First-principles data

Task: estimate the r2SCAN meta-GGA result for In3SbTe2 in Immm.
Answer: TCR at 300 K 0.34 % per K, 77 K resistivity 3.7 μΩ-cm, 8 nm wire resistivity at 300 K along the best of three axes 27 μΩ-cm, current-weighted electron mean free path at 300 K 10 nm, τ_Drude (300 K) 8.5 fs and electronic thermal conductivity κe at 300 K estimated using the Wiedemann-Franz law 41 W/m·K

Task: estimate the r2SCAN meta-GGA result for LuGa2 in #74.
Answer: TCR at 300 K 0.35 % per K, 77 K resistivity 4.5 μΩ-cm, 8 nm wire resistivity at 300 K along the best of three axes 27 μΩ-cm, current-weighted electron mean free path at 300 K 6.2 nm, τ_Drude (300 K) 9.0 fs and electronic thermal conductivity κe at 300 K estimated using the Wiedemann-Franz law 29 W/m·K